{"formula": "WReSeTe3", "sg": "P3m1", "xc": "vdW-DF-cx", "unit cell volume (Z = 2) [Å³]": 281.5}
{"formula": "CdF3", "sg": "Im-3, #204", "xc": "DFT-PBE", "unit cell volume (Z = 8) [Å³]": 597.4}
{"formula": "GeBiSbS4", "sg": "I-4m2, #119", "xc": "DFT-PBE", "cell volume V (Z = 2) [Å³]": 339.2}
{"formula": "Al4CuAg3", "sg": "P4/mmm, #123", "xc": "DFT-PBEsol", "cell volume V (8 atoms) [Å³]": 123.6, "volume per atom [Å³]": 15.45}